Calculated properties

DFT-PBEsol run on La2YIr in Pnma finished: net moment = 0.00 μB/formula unit
PBE0 run on orthorhombic GdS3Sc in Pnma (remark: in its own antiferromagnetic order) finished: net moment = 0.00 μB/formula unit
HSE03 run on monoclinic Mn3NiTe4 in C2/m (remark: another spin order may be lower) finished: net moment = 3.00 μB/formula unit
DFT-PBEsol run on Cu2MnSnS4 in I-4 (remark: not the ground state) finished: net moment = 4.95 μB/formula unit
optB86b-vdW run on cubic PtSSi in P2_13 finished: net moment = 0.00 μB/formula unit
DFT (r2SCAN) run on tetragonal CuGdOSe in P4/nmm finished: net moment = 0.00 μB/formula unit
DFT (r2SCAN) run on BaRh4Al4 in P4/mmm finished: net moment = 0.00 μB/formula unit
DFT (r2SCAN) run on rhombohedral Cd4La3Mg4 in R-3m (remark: the magnetic order is undecided) finished: net moment = 0.48 μB/formula unit
DFT (r2SCAN) run on tetragonal CoPdPtV in I-4m2 finished: net moment = 0.27 μB/formula unit
r2SCAN+rVV10 run on double perovskite neodymium magnesium titanate (remark: 4f moments left out) finished: net moment = 0.00 μB/formula unit
hybrid DFT (HSE06) run on tetragonal Ag2Cu2O3 in I4_1/amd finished: net moment = 0.00 μB/formula unit
r2SCAN+rVV10 run on monoclinic NpRb2Sc2Se6 in C2/m finished: net moment = 0.00 μB/formula unit
r2SCAN+rVV10 run on monoclinic Bi2O7Pb4 in C2/m finished: net moment = 0.00 μB/formula unit
DFT (r2SCAN) run on tetragonal Al4MoNi15 in P4/mmm finished: net moment = 2.14 μB/formula unit
r2SCAN+U run on cubic Cs2F6MoTl in Fm-3m (remark: the magnetic order is undecided) finished: net moment = 3.0 μB/formula unit
DFT (r2SCAN) run on Hf4Al5 in I4/mmm finished: net moment = 0.00 μB/formula unit
r2SCAN+rVV10 run on tetragonal Mn2Pd in I4/mmm finished: net moment = 0.00 μB/formula unit
r2SCAN+rVV10 run on triclinic platinum(II) iodide (PtI2) in P-1 finished: net moment = 0.00 μB/formula unit
DFT-PBEsol run on tetragonal AcCRh in P4_2/mmc finished: net moment = 0.00 μB/formula unit
r2SCAN+rVV10 run on monoclinic calcium perchlorate (Ca(ClO4)2) in C2/c finished: net moment = 0.00 μB/formula unit
DFT (r2SCAN) run on tetragonal HfPt6Rh in P4/mmm finished: net moment = 1.9 μB/formula unit
DFT (r2SCAN) run on orthorhombic Cu9Si in Cmmm finished: net moment = 0.00 μB/formula unit
DFT (r2SCAN) run on tetragonal BeFePt2 in P4/mmm finished: net moment = 3.62 μB/formula unit
DFT (r2SCAN) run on KIn5S8 in C2/m finished: net moment = 0.00 μB/formula unit
DFT-PBEsol run on hexagonal Mg32S6Se25Te in P-6m2 finished: net moment = 0.00 μB/formula unit
DFT (r2SCAN) run on rhombohedral barium stannate (BaSnO3) in R-3 finished: net moment = 0.00 μB/formula unit
DFT (r2SCAN) run on tetragonal F2FeO2Sr2 in I4/mmm (remark: another spin order may be lower) finished: net moment = 3.79 μB/formula unit
r2SCAN+rVV10 run on rhombohedral Br6OsRb in R-3m finished: net moment = 0.00 μB/formula unit
r2SCAN+rVV10 run on monoclinic Ga2Rb2Se3 in C2/m finished: net moment = 0.00 μB/formula unit
DFT (r2SCAN) run on tetragonal Mg2RhSr2 in P4/nmm finished: net moment = 0.00 μB/formula unit
revPBE run on vaesite (nickel disulfide) (remark: in its own antiferromagnetic order) finished: net moment = 0.00 μB/formula unit
revTPSS run on tetragonal Ga3Nb5 in I4/mcm finished: net moment = 0.00 μB/formula unit